Computed values

MnMoP2 in P63/mmc, No. 194; DFT (PBEsol) (remark: other calculations of this phase find no net moment); total magnetic moment: 1.42 μB per formula unit
Cd2ZnCuGe2O8 in Pm; DFT (PBEsol) (remark: another spin order may be lower); total magnetic moment per formula unit: 1.00 Bohr magnetons
CsLiCd3O4 in P21/m, No. 11; DFT (r2SCAN); total spin moment: 0.00 μB/formula unit
AgCu2SbTe4 in I-42m, No. 121; DFT (r2SCAN); total spin moment: 0.00 μB/formula unit
NaCo2(SO3)2(OH)·H2O in P-1, No. 2; r2SCAN+U+rVV10; net magnetic moment: 0.00 μB/formula unit
GdPS in Pnma, No. 62; DFT (r2SCAN); total magnetic moment: 0.00 μB per formula unit
LaCuTe2 in Pnma; r2SCAN+rVV10; total magnetic moment per formula unit: 0.00 Bohr magnetons
Y3AlN4 in P-421c, No. 114; DFT (r2SCAN); net moment: 0.00 μB/formula unit